First-principles data

formula; space group; functional; magnetic moment per atom [μB/atom]
As1 Cl2 Gd3 S5; Cc, No. 9; DFT (r2SCAN); 0.64
Nb2Ni5; Ibam; DFT (r2SCAN); 0.00
Ca3Ni8ScO16; Pm; DFT (r2SCAN); 0.32
lithium neptunium hafnium sulfide (LiNpHfS4); Imma, No. 74; DFT (r2SCAN); 0.57